Simulation summary

According to DFT-r2SCAN, CaLa2ZrO6 in R3 has a phonon cutoff frequency of 658 cm⁻¹, a maximum ω_LO(Γ) of 654 cm⁻¹, a DOS-weighted average phonon frequency ω_av of 295 cm⁻¹, a Debye temperature θ_D from the average phonon frequency of 566 K, a widest phononic band gap of 38 cm⁻¹ and an E_ZPE of 54.8 meV atom⁻¹.

According to r²SCAN+rVV10, LiCSO₃F₃ in P2₁/c has a phonon cutoff frequency of 1363 cm⁻¹, a maximum ω_LO(Γ) of 1363 cm⁻¹, a DOS-weighted average phonon frequency ω_av of 520 cm⁻¹, a Debye temperature θ_D from the average phonon frequency of 998 K, a widest phononic band gap of 258 cm⁻¹ and an E_ZPE of 96.8 meV atom⁻¹.

According to DFT-r2SCAN, La3Si2O8Cl in C2/c has a phonon cutoff frequency of 1027 cm⁻¹, a maximum ω_LO(Γ) of 1027 cm⁻¹, a DOS-weighted average phonon frequency ω_av of 384 cm⁻¹, a Debye temperature θ_D from the average phonon frequency of 737 K, a widest phononic band gap of 247 cm⁻¹ and an E_ZPE of 71.4 meV atom⁻¹.

At the DFT-r2SCAN level, CaC₂O₂N₂ in R3c shows a phonon cutoff frequency of 1613 cm⁻¹, a maximum ω_LO(Γ) of 1613 cm⁻¹, a DOS-weighted average phonon frequency ω_av of 662 cm⁻¹, a Debye temperature θ_D from the average phonon frequency of 1270 K, a widest phononic band gap of 149 cm⁻¹ and an E_ZPE of 123.1 meV atom⁻¹.

According to DFT-r2SCAN, RhSn₂ in Cmce has a phonon cutoff frequency of 205 cm⁻¹, a DOS-weighted average phonon frequency ω_av of 129 cm⁻¹, a Debye temperature θ_D from the average phonon frequency of 248 K, a widest phononic band gap of 0 cm⁻¹, an E_ZPE of 24.0 meV atom⁻¹ and an isochoric specific heat capacity (298 K) of 0.212 J/g·K.

According to DFT-r2SCAN, SrCdOS in P63mc has a phonon cutoff frequency of 540 cm⁻¹, a DOS-weighted average phonon frequency ω_av of 203 cm⁻¹, a Debye temperature θ_D from the average phonon frequency of 390 K, a widest phononic band gap of 76 cm⁻¹, an E_ZPE of 37.8 meV atom⁻¹ and an isochoric specific heat capacity (298 K) of 0.363 J/g·K.

Experimentally, PbTe (Fm-3m) has a zone-centre LO phonon of 114 cm⁻¹ (unscreened LO frequency). At the r²SCAN+rVV10 level, PbTe in P6₃/mmc (remark: has imaginary modes) shows a phonon cutoff frequency of 123 cm⁻¹ and a maximum ω_LO(Γ) of 121 cm⁻¹.

According to DFT-r2SCAN, NaErSe₂ in R-3m has a phonon cutoff frequency of 223 cm⁻¹, a maximum ω_LO(Γ) of 223 cm⁻¹, a DOS-weighted average phonon frequency ω_av of 130 cm⁻¹, a Debye temperature θ_D from the average phonon frequency of 249 K, a widest phononic band gap of 0 cm⁻¹ and an E_ZPE of 24.2 meV atom⁻¹.